We ran r²SCAN on Li2MgH4 [Pbam] and found that its cell volume is 131.5 Å³ and its number of formula units Z is 2.
We ran PBEsol on intermetallic Au3Sn2Bi2 [C2/m, No. 12] and found that its cell volume is 353.9 Å³ and its number of atoms in the cell is 14.
We ran PBEsol on K6GaBAs4 [C2, No. 5] and found that its cell volume (Z = 2) is 793.9 Å³ and its volume per atom is 33.08 Å³.
We ran r²SCAN+rVV10 on TiSe2 [Pnma] and found that its cell volume (Z = 4) is 268.1 Å³.
We ran BEEF-vdW on intermetallic Sc4Ir2Cu [R-3m, No. 166] and found that its cell volume (hexagonal axes, Z = 3) is 400.1 Å³ and its volume per atom is 19.05 Å³.
When Zr2Cu2SnSiP2 [P-4m2, No. 115] is calculated with PET-MAD-S 1.6 (machine-learned potential), the cell volume (8 atoms) is 131.0 Å³.
When FeB-type HfSi [Pnma] is calculated with HSE06, the cell volume (8 atoms) is 134.8 Å³ and the volume per atom is 16.85 Å³.
We ran r²SCAN+U on Cr3O8 [P-3] and found that its cell volume (Z = 1) is 152.7 Å³.